Simulation summary

We ran r²SCAN+U on CuCo3O4 (#5) and found that its total spin moment is 0.00 μB per formula unit. When HgZnGe2P4 (#82) is calculated with r²SCAN+rVV10, the total spin moment is 0.00 μB per formula unit.